Simulation summary

DFT-r2SCAN run on SrTiO3 in P21/m, at 600 K finished: κph = 2.7 W/(m K), κ_lat without phonon-isotope scattering = 2.7 W/(m K), lattice thermal conductivity including grain-boundary scattering (100 nm grains) = 2.2 W/(m K), lattice thermal diffusivity = 1.1 mm²/s, CV/V = 2.35 MJ/(m³ K), specific-heat-weighted anharmonic phonon linewidth in percent of frequency = 5.5
DFT-r2SCAN run on F6RhRu in R-3, at 600 K finished: a-axis lattice thermal conductivity = 7.8 W/(m K), κL,b = 7.8 W/(m K), lattice thermal conductivity κl in the c direction = 12 W/(m K)
r2SCAN+rVV10 run on MgTe3Zn2 in Cc, at 300 K finished: κph = 12 W/(m K), κ_lat without phonon-isotope scattering = 12 W/(m K), lattice thermal conductivity including grain-boundary scattering (100 nm grains) = 3.9 W/(m K), lattice thermal diffusivity = 8.8 mm²/s, CV/V = 1.33 MJ/(m³ K), specific-heat-weighted anharmonic phonon linewidth in percent of frequency = 1.0
r2SCAN+rVV10 run on Ag3S2Se2V in Cmm2, at 300 K finished: κph = 1.1 W/(m K), κ_lat without phonon-isotope scattering = 1.1 W/(m K), lattice thermal conductivity including grain-boundary scattering (100 nm grains) = 0.76 W/(m K), lattice thermal diffusivity = 0.76 mm²/s, CV/V = 1.43 MJ/(m³ K), specific-heat-weighted anharmonic phonon linewidth in percent of frequency = 4.6
r2SCAN+rVV10 run on MoS2Se2W in P-3m1, at 300 K finished: κph = 59 W/(m K), κ_lat without phonon-isotope scattering = 71 W/(m K), lattice thermal conductivity including grain-boundary scattering (100 nm grains) = 21 W/(m K), lattice thermal diffusivity = 31 mm²/s, CV/V = 1.89 MJ/(m³ K), specific-heat-weighted anharmonic phonon linewidth in percent of frequency = 0.22
DFT-r2SCAN run on AgO13Sb5 in Cmcm, at 600 K finished: a-axis lattice thermal conductivity = 2.4 W/(m K), κL,b = 1.9 W/(m K), lattice thermal conductivity κl in the c direction = 1.4 W/(m K)
DFT-r2SCAN run on BaDy2O5Pd in P4/mbm, at 300 K finished: a-axis lattice thermal conductivity = 2.9 W/(m K), κL,b = 2.9 W/(m K), lattice thermal conductivity κl in the c direction = 3.9 W/(m K)
r2SCAN+rVV10 run on AgBaBiS3 in P21/m, at 300 K finished: κph = 1.0 W/(m K), κ_lat without phonon-isotope scattering = 1.0 W/(m K), lattice thermal conductivity including grain-boundary scattering (100 nm grains) = 0.80 W/(m K), lattice thermal diffusivity = 0.67 mm²/s, CV/V = 1.53 MJ/(m³ K), specific-heat-weighted anharmonic phonon linewidth in percent of frequency = 7.8
DFT-r2SCAN run on Ca3In2P4 in Pnnm, at 600 K finished: κph = 0.93 W/(m K), κ_lat without phonon-isotope scattering = 0.93 W/(m K), lattice thermal conductivity including grain-boundary scattering (100 nm grains) = 0.79 W/(m K), lattice thermal diffusivity = 0.55 mm²/s, CV/V = 1.69 MJ/(m³ K), specific-heat-weighted anharmonic phonon linewidth in percent of frequency = 7.2
DFT-r2SCAN run on N8O6P6Yb3 in P-3, at 300 K finished: a-axis lattice thermal conductivity = 1.8 W/(m K), κL,b = 1.8 W/(m K), lattice thermal conductivity κl in the c direction = 0.64 W/(m K)
r2SCAN+U run on Ni3O6Te in R3, at 300 K finished: a-axis lattice thermal conductivity = 13 W/(m K), κL,b = 13 W/(m K), lattice thermal conductivity κl in the c direction = 13 W/(m K)
r2SCAN+rVV10 run on chalcopyrite Sb2SiZn, at 600 K finished: a-axis lattice thermal conductivity = 9.4 W/(m K), κL,b = 9.4 W/(m K), lattice thermal conductivity κl in the c direction = 8.9 W/(m K)
DFT-r2SCAN run on AgF6TlZn in P-31c, at 300 K finished: a-axis lattice thermal conductivity = 1.0 W/(m K), κL,b = 1.0 W/(m K), lattice thermal conductivity κl in the c direction = 0.73 W/(m K)
DFT-r2SCAN run on BaSr2Ge3O9 in P-1, at 300 K finished: κph = 1.6 W/(m K), κ_lat without phonon-isotope scattering = 1.6 W/(m K), lattice thermal conductivity including grain-boundary scattering (100 nm grains) = 1.3 W/(m K), lattice thermal diffusivity = 0.76 mm²/s, CV/V = 2.07 MJ/(m³ K), specific-heat-weighted anharmonic phonon linewidth in percent of frequency = 2.8
DFT-r2SCAN run on YbF3 in Pnma, at 300 K finished: κph = 4.3 W/(m K), κ_lat without phonon-isotope scattering = 4.3 W/(m K), lattice thermal conductivity including grain-boundary scattering (100 nm grains) = 3.4 W/(m K), lattice thermal diffusivity = 1.4 mm²/s, CV/V = 3.03 MJ/(m³ K), specific-heat-weighted anharmonic phonon linewidth in percent of frequency = 3.2
r2SCAN+U run on CrLiMo2O8 in P-1, at 300 K finished: a-axis lattice thermal conductivity = 1.9 W/(m K), κL,b = 1.9 W/(m K), lattice thermal conductivity κl in the c direction = 1.7 W/(m K)
r2SCAN+rVV10 run on As3BrHg2 in C2/c, at 300 K finished: a-axis lattice thermal conductivity = 1.3 W/(m K), κL,b = 1.0 W/(m K), lattice thermal conductivity κl in the c direction = 0.91 W/(m K)
DFT-r2SCAN run on AlInO2 in R-3m, at 300 K (remark: These force constants put the top of the spectrum at 704 cm⁻¹, where frozen waves give 798, so the fit is doubtful; metallic, and in good metals electrons carry most of the heat; the lattice part leaves out scattering by electrons, so may be too high) finished: a-axis lattice thermal conductivity = 42 W/(m K), κL,b = 42 W/(m K), lattice thermal conductivity κl in the c direction = 24 W/(m K)
DFT-r2SCAN run on H8K5Rb3 in R-3m, at 300 K finished: κph = 2.1 W/(m K), κ_lat without phonon-isotope scattering = 2.1 W/(m K), lattice thermal conductivity including grain-boundary scattering (100 nm grains) = 1.6 W/(m K), lattice thermal diffusivity = 1.6 mm²/s, CV/V = 1.30 MJ/(m³ K), specific-heat-weighted anharmonic phonon linewidth in percent of frequency = 7.3
DFT-r2SCAN run on BaLu2O4 in Fd-3m, at 600 K finished: κph = 3.8 W/(m K), κ_lat without phonon-isotope scattering = 3.8 W/(m K), lattice thermal conductivity including grain-boundary scattering (100 nm grains) = 2.7 W/(m K), lattice thermal diffusivity = 1.6 mm²/s, CV/V = 2.36 MJ/(m³ K), specific-heat-weighted anharmonic phonon linewidth in percent of frequency = 6.2
r2SCAN+rVV10 run on GaInTe4Zn in I-4, at 300 K finished: a-axis lattice thermal conductivity = 4.7 W/(m K), κL,b = 4.7 W/(m K), lattice thermal conductivity κl in the c direction = 3.7 W/(m K)
DFT-r2SCAN run on Lu2O5Ti in Pnma, at 600 K finished: κph = 3.7 W/(m K), κ_lat without phonon-isotope scattering = 3.7 W/(m K), lattice thermal conductivity including grain-boundary scattering (100 nm grains) = 2.8 W/(m K), lattice thermal diffusivity = 1.2 mm²/s, CV/V = 3.01 MJ/(m³ K), specific-heat-weighted anharmonic phonon linewidth in percent of frequency = 5.0
r2SCAN+U run on orthorhombic FeLaO3 in Pnma, at 600 K finished: a-axis lattice thermal conductivity = 2.5 W/(m K), κL,b = 2.6 W/(m K), lattice thermal conductivity κl in the c direction = 3.0 W/(m K)
r2SCAN+rVV10 run on Se2TlTm in R-3m, at 600 K finished: κph = 0.75 W/(m K), κ_lat without phonon-isotope scattering = 0.75 W/(m K), lattice thermal conductivity including grain-boundary scattering (100 nm grains) = 0.64 W/(m K), lattice thermal diffusivity = 0.50 mm²/s, CV/V = 1.49 MJ/(m³ K), specific-heat-weighted anharmonic phonon linewidth in percent of frequency = 6.9
r2SCAN+rVV10 run on CaK2Se4Zr in P2/m, at 300 K finished: κph = 2.9 W/(m K), κ_lat without phonon-isotope scattering = 2.9 W/(m K), lattice thermal conductivity including grain-boundary scattering (100 nm grains) = 2.4 W/(m K), lattice thermal diffusivity = 2.0 mm²/s, CV/V = 1.45 MJ/(m³ K), specific-heat-weighted anharmonic phonon linewidth in percent of frequency = 2.2
DFT-r2SCAN run on Mg3CdO4 in Pmn21, at 600 K finished: a-axis lattice thermal conductivity = 9.3 W/(m K), κL,b = 8.4 W/(m K), lattice thermal conductivity κl in the c direction = 11 W/(m K)
DFT-r2SCAN run on monoclinic CuNb2O6, at 300 K finished: κph = 4.0 W/(m K), κ_lat without phonon-isotope scattering = 4.1 W/(m K), lattice thermal conductivity including grain-boundary scattering (100 nm grains) = 3.1 W/(m K), lattice thermal diffusivity = 1.5 mm²/s, CV/V = 2.74 MJ/(m³ K), specific-heat-weighted anharmonic phonon linewidth in percent of frequency = 2.1
DFT-r2SCAN run on Ge-III, at 300 K finished: κph = 18 W/(m K), κ_lat without phonon-isotope scattering = 18 W/(m K), lattice thermal conductivity including grain-boundary scattering (100 nm grains) = 5.4 W/(m K), lattice thermal diffusivity = 9.5 mm²/s, CV/V = 1.85 MJ/(m³ K), specific-heat-weighted anharmonic phonon linewidth in percent of frequency = 0.58 [measured: Ge (cubic, Fd-3m): thermal conductivity = 0.59 W/(cm K)]
r2SCAN+U run on NiO8P2Sn in P21/m, at 600 K finished: a-axis lattice thermal conductivity = 3.8 W/(m K), κL,b = 3.9 W/(m K), lattice thermal conductivity κl in the c direction = 3.2 W/(m K)
DFT-r2SCAN run on Ca4Ta2O9 in P-3c1, at 300 K finished: κph = 4.9 W/(m K), κ_lat without phonon-isotope scattering = 4.9 W/(m K), lattice thermal conductivity including grain-boundary scattering (100 nm grains) = 3.3 W/(m K), lattice thermal diffusivity = 2.0 mm²/s, CV/V = 2.40 MJ/(m³ K), specific-heat-weighted anharmonic phonon linewidth in percent of frequency = 2.0
DFT-r2SCAN run on CuSO4·H2O in P-1, at 300 K finished: κL,b = 2.1 W/(m K), lattice thermal conductivity κl in the c direction = 2.1 W/(m K)
r2SCAN+rVV10 run on AsISe in P21/c, at 300 K finished: a-axis lattice thermal conductivity = 0.54 W/(m K), κL,b = 1.9 W/(m K), lattice thermal conductivity κl in the c direction = 0.55 W/(m K)